1. MoCs2BrCl5 [I4mm, #107]: r2SCAN+U+rVV10 DOS effective mass md* of the conduction band 3.7 mₑ, effective density of states in the conduction band at 300 K 1.8e+20 per cm³, energy separation to the next conduction band of the same spin 1.13 eV, effective mass of a hole (m*h) 5.2 mₑ, density-of-states mass md* for holes 7.0 mₑ, effective DOS Nv (T = 300 K) 4.7e+20 per cm³